DFT results

crystal & space group & method & result \\
\hline
InBAsP & #31 & PET-OMAD-S+D3(BJ) (machine-learned potential) & cell volume V 144.7 Å³; number of formula units Z 2; volume per atom 18.09 Å³ \\
RuAgCl$_{6}$ & #148 & r2SCAN & cell volume V (hexagonal axes, 24 atoms) 559.7 Å³ \\